DFT results

r²SCAN predicts that Ca7V3N9 in P21/m has a ΔE<sub>hull</sub> of 28 meV atom⁻¹, a cohesive energy (E<sub>coh</sub>) of 5.10 eV atom⁻¹ and a theoretical density of 3.46 g/cm^3. r²SCAN+rVV10 predicts that Fr4CrPo4 in I-42m has a ΔE<sub>hull</sub> of 85 meV atom⁻¹, a theoretical density of 6.26 g/cm^3 and a formation enthalpy with spin-orbit coupling of -0.667 eV atom⁻¹.